At the r2SCAN+D3(BJ) level, tetragonal BiPOS<sub>2</sub> [P4/nmm] shows a volume of the conventional unit cell of 180.2 Å³, a number of atoms in the cell of 10 and a volume per atom of 18.02 Å³.

At the r2SCAN+rVV10 level, tetragonal TlBr [I4<sub>1</sub>/a] shows a volume of the conventional unit cell of 1032 Å³ and a number of atoms in the cell of 32.

At the PET-OMat-S (machine-learned potential) level, monoclinic PtSeTe [C2/m] shows a volume of the conventional unit cell (Z = 4) of 295.9 Å³.

At the PET-OMAD-S (machine-learned potential) level, monoclinic InB<sub>3</sub>N<sub>2</sub>P<sub>2</sub> [Cm] shows a volume of the conventional unit cell (Z = 4) of 410.0 Å³ and a volume per atom of 12.81 Å³.